Calculated properties

Calculations on Cs2PdBi2 in Cmcm with HSE yield a unit-cell volume (20 atoms) of 847.5 Å³ and a volume per atom of 42.38 Å³.